Computed values

| Formula | Space group | Method | Remark | Result |
|---|---|---|---|---|
| KTmSe$_{2}$ | R$\bar{3}$m, no. 166 | HSE06 | 4f levels left out | calculated min. direct gap 3.75 eV |
| Fe$_{3}$VSe$_{4}$ | P$\bar{4}$, no. 81 | r²SCAN | - | bulk modulus divided by modulus of rigidity 1.96; speed of sound (longitudinal) 3.41 km s⁻¹; transverse elastic wave velocity v$_{t}$ 1.88 km s⁻¹; average elastic wave velocity v$_{m}$ 2.09 km s⁻¹; Debye temp. 223 K; minimum lattice thermal conductivity 0.51 W/mK |